With r²SCAN, we obtain for NiRuSi2 (P21) an energy above hull (E_hull) of 0.0 meV/atom, an atomization energy per atom of 5.66 eV per atom, a DOS(EF) of 0.10 per eV per atom, a bare electronic specific heat coefficient γ of 1.00 mJ/(mol K²) and a mass density of 7.47 g/cm3. Calculations on vacancy-ordered double perovskite Cs2TeCl6 with r²SCAN+rVV10 yield a lattice vibrational entropy at 50 K of 77.4 J/(mol K), a lattice vibrational entropy at 100 K of 176.4 J/(mol K), a lattice vibrational entropy at 200 K of 308.7 J/(mol K), a lattice vibrational entropy at 298 K of 393.3 J/(mol K), a lattice vibrational entropy at 600 K of 547.2 J/(mol K) and a lattice vibrational entropy at 1000 K of 661.5 J/(mol K). With r²SCAN, we obtain for Zr3CuZn2 (P4/mmm) an energy above hull (E_hull) of 33 meV/atom, an atomization energy per atom of 4.22 eV per atom, a DOS(EF) of 0.90 per eV per atom, a bare electronic specific heat coefficient γ of 12.72 mJ/(mol K²) and a mass density of 7.20 g/cm3. With PBEsol+DMFT, we obtain for V6GaSb (#200) (fixed V6SnSb cell) a Sommerfeld coefficient of 46.704 mJ/(mol K²). Calculations on NiInHfSe3 (#63) with r²SCAN yield an energy above hull (E_hull) of 117 meV/atom, an atomization energy per atom of 4.39 eV per atom, a DOS(EF) of 0.27 per eV per atom, a bare electronic specific heat coefficient γ of 3.84 mJ/(mol K²), a mass density of 7.20 g/cm3 and a formation energy with SOC of -0.883 eV per atom. Calculations on the (100) surface of MoCo2Pt (I-4m2) (3.7 Å film) with PBEsol+DMFT yield a Sommerfeld coefficient of 51.68 mJ/(mol K²). Calculations on Ag4Ni3Sb2O10 (#12) with r²SCAN+U yield a heat capacity Cv at 50 K of 80 J/(mol K), a heat capacity Cv at 100 K of 167 J/(mol K), a heat capacity Cv at 200 K of 300 J/(mol K), a heat capacity Cv at 298 K of 372 J/(mol K), a heat capacity Cv at 600 K of 443 J/(mol K) and a heat capacity Cv at 1000 K of 462 J/(mol K). With r²SCAN, harmonic, at constant volume, we obtain for HfZr3C2 (R-3m) an isochoric heat capacity at 298 K from r2SCAN harmonic lattice dynamics of 122.4 J/(mol K). With PBEsol+DMFT, we obtain for a (110)-oriented Mg2RhAu surface (#225) (4.5 Å thin film) a Sommerfeld coefficient of 3.484 mJ/(mol K²). Calculations on Zr3Au2Zn (P4/mmm) with r²SCAN yield an energy above hull (E_hull) of 65 meV/atom, an atomization energy per atom of 4.67 eV per atom, a DOS(EF) of 0.63 per eV per atom, a bare electronic specific heat coefficient γ of 8.82 mJ/(mol K²), a mass density of 10.39 g/cm3 and a formation energy with SOC of -0.467 eV per atom. With r²SCAN, we obtain for Ca2Cu (#12) an energy above hull (E_hull) of 0.0 meV/atom, an atomization energy per atom of 2.77 eV per atom, a DOS(EF) of 0.75 per eV per atom, a bare electronic specific heat coefficient γ of 5.31 mJ/(mol K²) and a mass density of 2.61 g/cm3. With r²SCAN, we obtain for TaRhAu (Imm2) an energy above hull (E_hull) of 0.0 meV/atom, an atomization energy per atom of 6.00 eV per atom, a DOS(EF) of 0.41 per eV per atom, a bare electronic specific heat coefficient γ of 2.91 mJ/(mol K²), a mass density of 16.43 g/cm3 and a formation energy with SOC of -0.422 eV per atom. Experimentally, Ca2Pb (Pnma) has a standard entropy of 105.5 J/(mol K) (298 K). Calculations on Ca2Pb (Pnma) with r²SCAN yield a lattice vibrational entropy at 50 K of 21.9 J/(mol K), a lattice vibrational entropy at 100 K of 54.6 J/(mol K), a lattice vibrational entropy at 200 K of 99.6 J/(mol K), a lattice vibrational entropy at 298 K of 128.1 J/(mol K), a lattice vibrational entropy at 600 K of 179.4 J/(mol K) and a lattice vibrational entropy at 1000 K of 217.5 J/(mol K). With PBEsol+DMFT, we obtain for the (110) surface of ScNiSn (F-43m) (4.3 Å film) a Sommerfeld coefficient of 9.057 mJ/(mol K²). With r²SCAN, we obtain for Ba2PtSn3 (#25) an energy above hull (E_hull) of 34 meV/atom, an atomization energy per atom of 4.05 eV per atom, a DOS(EF) of 0.45 per eV per atom, a bare electronic specific heat coefficient γ of 6.42 mJ/(mol K²), a mass density of 6.89 g/cm3 and a formation energy with SOC of -0.785 eV per atom. Calculations on NiAl3 in which Fe and Ga respectively replace 2 of 8 Ni and 10 of 24 Al atoms with r²SCAN (remark: it fails the test of stability) yield a volume change on formation from the elements of -7.41 %, an enthalpy of formation of -0.277 eV/atom and a formation energy relative to competing phases of 0.069 eV/atom. With PBEsol+DMFT, we obtain for VPtS4 (#12) a Sommerfeld coefficient of 17.070 mJ/(mol K²). With PBEsol+DMFT, we obtain for Ta2RhAl3 (P63/mmc) a Sommerfeld coefficient of 10.290 mJ/(mol K²). Calculations on Y4Cu2In5 (#10) with r²SCAN yield an energy above hull (E_hull) of 68 meV/atom, an atomization energy per atom of 3.78 eV per atom, a DOS(EF) of 0.57 per eV per atom, a bare electronic specific heat coefficient γ of 14.7 mJ/(mol K²) and a mass density of 6.67 g/cm3. With r²SCAN, we obtain for Th2CoNi (#11) an energy above hull (E_hull) of 0.0 meV/atom, an atomization energy per atom of 5.60 eV per atom, a DOS(EF) of 0.63 per eV per atom, a bare electronic specific heat coefficient γ of 5.92 mJ/(mol K²), a mass density of 11.44 g/cm3 and a formation energy with SOC of -0.316 eV per atom. Calculations on Ba2Se3S (#1) with r²SCAN+rVV10 yield a heat capacity Cv at 50 K of 73.2 J/(mol K), a heat capacity Cv at 100 K of 115.8 J/(mol K), a heat capacity Cv at 200 K of 138.0 J/(mol K), a heat capacity Cv at 298 K of 144.0 J/(mol K), a heat capacity Cv at 600 K of 148.2 J/(mol K) and a heat capacity Cv at 1000 K of 149.4 J/(mol K). Calculations on Ti2PSe (#160) with r²SCAN yield an energy above hull (E_hull) of 79 meV/atom, an atomization energy per atom of 5.07 eV per atom, a DOS(EF) of 0.65 per eV per atom, a bare electronic specific heat coefficient γ of 6.16 mJ/(mol K²) and a mass density of 5.16 g/cm3. Calculations on Cu2Ga (P-62m) with r²SCAN yield an energy above hull (E_hull) of 34 meV/atom, an atomization energy per atom of 3.63 eV per atom, a DOS(EF) of 0.26 per eV per atom, a bare electronic specific heat coefficient γ of 1.80 mJ/(mol K²) and a mass density of 8.67 g/cm3. With PBEsol+DMFT, we obtain for MgMoAu2 (P4/mmm) a Sommerfeld coefficient of 5.556 mJ/(mol K²).